Simulation summary

| Crystal | Symmetry | System | Method | Remark | Result |
|---|---|---|---|---|---|
| tetragonal AgBiMo2O8 | No. 82 | CB electrons | r²SCAN+SOC | - | peak τ-scaled power factor σS²/τ at room temperature 11 ×10¹⁰ W/(m K² s); peak τ-scaled power factor σS²/τ at 600 K 26 ×10¹⁰ W/(m K² s); peak τ-scaled power factor σS²/τ at 900 K 34 ×10¹⁰ W/(m K² s) |
| rhombohedral LaAgSeS | No. 166 | CB electrons | r²SCAN+SOC | - | peak τ-scaled power factor σS²/τ at room temperature 3.2 ×10¹⁰ W/(m K² s); peak τ-scaled power factor σS²/τ at 600 K 11 ×10¹⁰ W/(m K² s); peak τ-scaled power factor σS²/τ at 900 K 23 ×10¹⁰ W/(m K² s) |
| cubic Ir3Ge7 | No. 229 | CB electrons | r²SCAN+SOC | The undoped crystal's own electrons and holes change the coefficient by 10 μV/K or more up to 10²⁰ per cm³ at 300 K, up to 10²¹ at 600 K and up to 10²¹ at 900 K, and the second set's often at heavier doping and lower temperature too. Those values, of which some even have their sign reversed, hang on the overlap, and on giving electrons and holes the same relaxation time. HSE06 gives these bands no gap | peak τ-scaled power factor σS²/τ at room temperature 2.1 ×10¹⁰ W/(m K² s); peak τ-scaled power factor σS²/τ at 600 K 3.7 ×10¹⁰ W/(m K² s); peak τ-scaled power factor σS²/τ at 900 K 3.0 ×10¹⁰ W/(m K² s) |
| monoclinic Hg3TeSe2 | No. 9 | holes in the valence band | HSE06+SOC | - | peak τ-scaled power factor σS²/τ at room temperature 4.6 ×10¹⁰ W/(m K² s); peak τ-scaled power factor σS²/τ at 600 K 15 ×10¹⁰ W/(m K² s); peak τ-scaled power factor σS²/τ at 900 K 27 ×10¹⁰ W/(m K² s) |
| MgInGaF6 | P312 | electrons | HSE06+SOC | - | peak τ-scaled power factor σS²/τ at room temperature 15 ×10¹⁰ W/(m K² s); peak τ-scaled power factor σS²/τ at 600 K 37 ×10¹⁰ W/(m K² s); peak τ-scaled power factor σS²/τ at 900 K 56 ×10¹⁰ W/(m K² s) |
| Zn3Mo2O9 | P21/m | electrons | HSE06+SOC | The electrons are so heavy that they may hop rather than move in bands, which the calculation assumes | peak τ-scaled power factor σS²/τ at room temperature 5.0 ×10¹⁰ W/(m K² s); peak τ-scaled power factor σS²/τ at 600 K 7.3 ×10¹⁰ W/(m K² s); peak τ-scaled power factor σS²/τ at 900 K 8.5 ×10¹⁰ W/(m K² s) |
| SrCdGe | Pnma | electrons | r²SCAN+SOC | The undoped crystal's own electrons and holes change the coefficient by 10 μV/K or more up to 10²⁰ per cm³ at 300 K, up to 10²⁰ at 600 K and up to 10²¹ at 900 K, and the second set's often at heavier doping and lower temperature too. Those values hang on the overlap, and on giving electrons and holes the same relaxation time. r2SCAN can close a real gap. HSE06 gives these bands no gap | peak τ-scaled power factor σS²/τ at room temperature 11 ×10¹⁰ W/(m K² s); peak τ-scaled power factor σS²/τ at 600 K 32 ×10¹⁰ W/(m K² s); peak τ-scaled power factor σS²/τ at 900 K 49 ×10¹⁰ W/(m K² s) |
| MgBe2S3 | Cc | holes | HSE06+SOC | - | max. power factor/τ (Seebeck magnitude ≥ 100 μV/K, T = 300 K) 15 ×10¹⁰ W/(m K² s) |
| tetragonal In2SnSe | No. 122 | holes in the valence band | r²SCAN+SOC | The undoped crystal's own electrons and holes change the coefficient by 10 μV/K or more up to 10¹⁹ per cm³ at 300 K, up to 10²⁰ at 600 K and up to 10²⁰ at 900 K, and the second set's often at heavier doping and lower temperature too. Those values, of which some even have their sign reversed, hang on the gap, and on giving electrons and holes the same relaxation time. r2SCAN can close a real gap | peak τ-scaled power factor σS²/τ at room temperature 11 ×10¹⁰ W/(m K² s); peak τ-scaled power factor σS²/τ at 600 K 30 ×10¹⁰ W/(m K² s); peak τ-scaled power factor σS²/τ at 900 K 46 ×10¹⁰ W/(m K² s) |
| rhombohedral SrBiO3 | No. 146 | holes in the valence band | r²SCAN+SOC | The holes are so heavy that they may hop rather than move in bands, which the calculation assumes | peak τ-scaled power factor σS²/τ at room temperature 12 ×10¹⁰ W/(m K² s); peak τ-scaled power factor σS²/τ at 600 K 11 ×10¹⁰ W/(m K² s); peak τ-scaled power factor σS²/τ at 900 K 9.9 ×10¹⁰ W/(m K² s) |
| RuBi4I2 | I4/m | holes | HSE06+SOC | - | peak τ-scaled power factor σS²/τ at room temperature 13 ×10¹⁰ W/(m K² s); peak τ-scaled power factor σS²/τ at 600 K 13 ×10¹⁰ W/(m K² s); peak τ-scaled power factor σS²/τ at 900 K 13 ×10¹⁰ W/(m K² s) |
| orthorhombic SrYAgSe2S | No. 63 | holes in the valence band | HSE06+SOC | - | peak τ-scaled power factor σS²/τ at room temperature 5.8 ×10¹⁰ W/(m K² s); peak τ-scaled power factor σS²/τ at 600 K 18 ×10¹⁰ W/(m K² s); peak τ-scaled power factor σS²/τ at 900 K 33 ×10¹⁰ W/(m K² s) |